antimony chloride oxide (P21/c) | r²SCAN+rVV10 | net magnetic moment 0.00 μB per atom